First-principles data

At the HSE06 level, molybdenum substituting for silicon in 4H-SiC (site 2a at 0 0 0) shows a PL FWHM (300 K, electron capture, initial charge +1) of 0.44 eV.
According to r²SCAN with HSE06 band edges, a vacancy on the aluminum sublattice in Al2CS [I-42d] (remark: further charges may be stable) has a PL FWHM (300 K, electron capture, initial charge +2) of 0.42 eV.
According to r²SCAN with HSE06 band edges, hafnium on the calcium site in Ca2Al2Hf2O9 [Pbcn] has a PL band width W(300 K) for hole capture by the +1 state of 0.65 eV.
At the r²SCAN with HSE06 band edges level, a native tantalum interstitial in T-YTaO4 [I4_1/a] (remark: further charges may be stable) shows a PL band width W(300 K) for hole capture by the +3 state of 0.68 eV.
According to r²SCAN with HSE06 band edges, niobium substituting for tellurium in β-TeO3 has a PL FWHM (300 K, electron capture, initial charge 0) of 0.64 eV.
According to r²SCAN with HSE06 band edges, iron substituting for barium in Ba3(BO3)As [P6_3/mmc] (site 2b at 0 0 0.25) has a PL band width W(300 K) for hole capture by the -1 state of 0.54 eV.
At the r²SCAN with HSE06 band edges level, a native silicon interstitial in thortveitite-type In2Si2O7 (remark: further charges may be stable) shows a PL FWHM (300 K, electron capture, initial charge +3) of 0.68 eV.
At the r²SCAN with HSE06 band edges level, lanthanum substituting for calcium in heidornite (Na2Ca3B5O8(SO4)2(OH)2Cl) (site 8f at 0.09 0.26 0.6) shows a PL band width W(300 K) for hole capture by the 0 state of 1.11 eV.
According to r²SCAN with HSE06 band edges, a vacancy on the sulfur sublattice in monoclinic Cu2SiS3 (site 4a at 0.37 0.42 0.12) (remark: further charges may be stable) has a PL band width W(300 K) for hole capture by the -1 state of 0.29 eV.
According to r²SCAN with HSE06 band edges, a vacancy on the barium sublattice in Ba3SiO5 [I4/mcm] (site 8h at 0.18 0.68 0) (remark: further charges may be stable) has a PL FWHM (300 K, electron capture, initial charge -1) of 0.55 eV.
At the r²SCAN with HSE06 band edges level, an interstitial tantalum atom in Si2(CN2)N2 [Aea2] (remark: further charges may be stable) shows a PL FWHM (300 K, electron capture, initial charge 0) of 0.68 eV.
At the HSE06 level, Zn on Se's site in MgZn3Se4 [P-43m] shows a PL band width W(300 K) for hole capture by the +1 state of 0.44 eV.
At the r²SCAN with HSE06 band edges level, samarium substituting for calcium in Ca3WO6 [R-3] (remark: further charges may be stable) shows a PL band width W(300 K) for hole capture by the 0 state of 0.68 eV.
According to r²SCAN with HSE06 band edges, La on Sr's site in Sr2Hf3O8 [C2/m] (remark: further charges may be stable) has a PL band width W(300 K) for hole capture by the 0 state of 0.63 eV.
At the r²SCAN+rVV10 with HSE06 band edges level, oxygen substituting for antimony in Sr2MgSb2 [Cmc2_1] (site 4a at 0 0.17 0.74) shows a PL band width W(300 K) for hole capture by the 0 state of 0.36 eV.
At the HSE06 level, carbon substituting for oxygen in Y6MoO12 [R-3] (site 18f at 0.03 0.22 0.4) shows a PL band width W(300 K) for hole capture by the +3 state of 0.66 eV.
At the r²SCAN+rVV10 with HSE06 band edges level, a vacancy on the cadmium sublattice in Cd4Te2SeS [I-42m] (remark: further charges may be stable) shows a PL FWHM (300 K, electron capture, initial charge -1) of 0.22 eV.
At the r²SCAN with HSE06 band edges level, interstitial O in SrSiO3 [P-1] shows a PL band width W(300 K) for hole capture by the -2 state of 0.66 eV.
According to r²SCAN with HSE06 band edges, B vacancy in Ba7Zr(BO3)6 [R-3] has a PL FWHM (300 K, electron capture, initial charge -2) of 0.63 eV.
At the DD-RSH-CAM level, interstitial Ru in ceria (CeO2) [Fm-3m] shows a PL band width W(300 K) for hole capture by the +2 state of 0.56 eV.
According to r²SCAN with HSE06 band edges, aluminum substituting for germanium in beta-Ge3N4 (remark: further charges may be stable) has a PL FWHM (300 K, electron capture, initial charge 0) of 0.55 eV.
At the r²SCAN with HSE06 band edges level, niobium substituting for zirconium in t-ZrO2 shows a PL band width W(300 K) for hole capture by the 0 state of 0.64 eV.
At the r²SCAN with HSE06 band edges level, fluorine substituting for oxygen in LiGaW2O8 [P2/c] (site 4g at 0.37 0.38 0.43) shows a PL band width W(300 K) for hole capture by the 0 state of 0.66 eV.
According to r²SCAN+rVV10 with HSE06 band edges, N on S's site in PtP2S6 [C2] (site 4c at 0.24 -0.0 0.76) (remark: further charges may be stable) has a PL band width W(300 K) for hole capture by the -1 state of 0.28 eV.
According to r²SCAN with HSE06 band edges, lutetium on the vanadium site in scheelite LuVO4 has a PL FWHM (300 K, electron capture, initial charge -1) of 0.61 eV.